Computed values

InCa3P3 (Pnma), substitutional lithium impurity at the calcium site, Wyckoff site 4c, atomic coordinates 0.27, 0.25, 0.29 by r²SCAN with HSE06 band edges (remark: further charges may be stable) → transition level ε(0/-) measured from the VBM 0.14 eV, transition level ε(0/-) measured down from the CBM 1.54 eV
β-SiC, pair made of a substitutional phosphorus impurity at the silicon site and a substitutional boron impurity at the carbon site by r²SCAN → transition level ε(+/0) measured from the VBM -0.03 eV
scheelite-type VLuO4, lutetium vacancy by HSE06 (remark: further charges may be stable) → transition level ε(-/3-) measured from the VBM 1.52 eV, transition level ε(-/3-) measured down from the CBM 2.65 eV
Sr2GeO4 (Fddd), oxygen vacancy by r²SCAN with HSE06 band edges (remark: further charges may be stable) → transition level ε(2+/0) measured from the VBM 2.48 eV, transition level ε(2+/0) measured down from the CBM 2.75 eV
AgSO3F (P21), C on O's site, site 2a at 0.49 0.76 0.25 by r²SCAN with HSE06 band edges → transition level ε(+/0) measured from the VBM 0.97 eV, transition level ε(+/0) measured down from the CBM 3.42 eV, transition level ε(0/-) measured from the VBM 2.56 eV, transition level ε(0/-) measured down from the CBM 1.83 eV, transition level ε(-/2-) measured from the VBM 3.61 eV, transition level ε(-/2-) measured down from the CBM 0.79 eV
Na2KBO3 (Pmmn), substitutional magnesium impurity at the sodium site by DD-RSH-CAM (remark: further charges may be stable) → transition level ε(+/-) measured from the VBM 6.74 eV, transition level ε(+/-) measured down from the CBM 0.83 eV
m-HfO2, pair made of a substitutional zirconium impurity at the hafnium site and a substitutional tantalum impurity at the hafnium site by r²SCAN → transition level ε(+/0) measured from the VBM 3.85 eV, transition level ε(0/-) measured from the VBM 4.31 eV
TiMgCu2S4 (I-42m), hydrogen interstitial by r²SCAN with HSE06 band edges → transition level ε(+/-) measured from the VBM 1.30 eV, transition level ε(+/-) measured down from the CBM 0.64 eV
orthorhombic ZnSiN2 (Pna21), Li on Zn's site by DD-RSH-CAM (remark: further charges may be stable) → transition level ε(0/-) measured from the VBM 1.20 eV, transition level ε(0/-) measured down from the CBM 4.30 eV
YScO3 (P63cm), Co on Sc's site by r²SCAN with HSE06 band edges → transition level ε(2+/+) measured from the VBM 0.68 eV, transition level ε(2+/+) measured down from the CBM 4.20 eV, transition level ε(+/0) measured from the VBM 1.28 eV, transition level ε(+/0) measured down from the CBM 3.60 eV, transition level ε(0/-) measured from the VBM 2.23 eV, transition level ε(0/-) measured down from the CBM 2.65 eV
alpha-quartz SiO2, silicon vacancy by PBE0 (remark: the host may rearrange around v_Si(-2); v_Si(-3) may not be converged) → transition level ε(2-/3-) measured from the VBM 5.79 eV
BaTe2 (I4/mcm), As on Te's site by r²SCAN+rVV10 with HSE06 band edges → transition level ε(0/-) measured from the VBM 0.31 eV, transition level ε(0/-) measured down from the CBM 0.81 eV
HfSiO4 (I41/amd), substitutional molybdenum impurity at the silicon site by DD-RSH-CAM → transition level ε(-/4-) measured from the VBM 7.66 eV, transition level ε(-/4-) measured down from the CBM 1.25 eV
Sr2Sc2B4O11 (P-1), strontium-on-scandium antisite by DD-RSH-CAM (remark: further charges may be stable) → transition level ε(0/-) measured from the VBM 2.32 eV, transition level ε(0/-) measured down from the CBM 6.38 eV
Sr3Te2S (I4/mmm), tellurium vacancy by r²SCAN+rVV10 with HSE06 band edges (remark: further charges may be stable) → transition level ε(2+/+) measured from the VBM 0.92 eV, transition level ε(2+/+) measured down from the CBM 1.58 eV, transition level ε(+/0) measured from the VBM 2.05 eV, transition level ε(+/0) measured down from the CBM 0.45 eV
a-Al2O3, substitutional carbon impurity at the oxygen site, arithmetic mean over sites by HSE06 (remark: this method failed its lab check; a learned potential made the glass) → transition level ε(-/2-) measured from the VBM 4.34 eV, transition level ε(-/2-) measured down from the CBM 1.12 eV, transition level ε(2+/0) measured from the VBM 2.85 eV, transition level ε(2+/0) measured down from the CBM 2.62 eV, transition level ε(+/-) measured from the VBM 2.98 eV, transition level ε(+/-) measured down from the CBM 2.48 eV
WCa3O6 (R-3), oxygen self-interstitial by HSE06 (remark: further charges may be stable) → transition level ε(+/0) measured from the VBM 1.52 eV, transition level ε(+/0) measured down from the CBM 3.35 eV, transition level ε(0/2-) measured from the VBM 3.20 eV, transition level ε(0/2-) measured down from the CBM 1.67 eV
ordered Hf0.25Zr0.75O2 (I-42m), substitutional chromium impurity at the hafnium site by HSE06 → transition level ε(-/2-) measured from the VBM 4.38 eV, transition level ε(-/2-) measured down from the CBM 1.46 eV, transition level ε(2-/4-) measured from the VBM 5.68 eV, transition level ε(2-/4-) measured down from the CBM 0.16 eV
MgGeN2 (Cm), nitrogen vacancy, 2a site at (0.44, 0, 0.8) by DD-RSH-CAM (remark: further charges may be stable) → transition level ε(+/0) measured from the VBM 3.12 eV, transition level ε(+/0) measured down from the CBM 0.28 eV
WMoSe4 (Cmm2), Se on W's site by DD-RSH-CAM → transition level ε(0/-) measured from the VBM 0.61 eV, transition level ε(0/-) measured down from the CBM 0.88 eV, transition level ε(-/2-) measured from the VBM 1.45 eV, transition level ε(-/2-) measured down from the CBM 0.04 eV
Mo4Y2O15 (P21/c), substitutional nitrogen impurity at the oxygen site, Wyckoff position 4e at (0.26, 0.64, 0.38) by r²SCAN with HSE06 band edges (remark: further charges may be stable) → transition level ε(2+/0) measured from the VBM 2.08 eV, transition level ε(2+/0) measured down from the CBM 2.72 eV, transition level ε(0/-) measured from the VBM 2.48 eV, transition level ε(0/-) measured down from the CBM 2.32 eV
ZnSiAsP (Cc), silicon-on-zinc antisite by r²SCAN with HSE06 band edges → transition level ε(2+/+) measured from the VBM 1.23 eV, transition level ε(2+/+) measured down from the CBM 0.58 eV, transition level ε(+/0) measured from the VBM 1.58 eV, transition level ε(+/0) measured down from the CBM 0.23 eV
amorphous GeO2, Ga on Ge's site, mean over sites by r²SCAN (remark: the same calculation in HSE06 failed its lab check; a learned potential made the glass) → transition level ε(0/-) measured from the VBM 0.89 eV
BeGeN2 (Pna21), substitutional oxygen impurity at the nitrogen site, 4a site at (0.07, 0.12, 0.37) by HSE06 → transition level ε(+/-) measured from the VBM 3.60 eV, transition level ε(+/-) measured down from the CBM 1.42 eV